{"compound": "TaRh", "space_group": "P2_1/m", "method": "DFT (PBEsol)", "atomic volume [Å³ per atom]": 15.5}